LiVHP2O8 (P21) by r2SCAN+U => heat of formation -2.35 eV/atom
InZnY2 (Fm-3m) by r²SCAN => heat of formation -0.50 eV/atom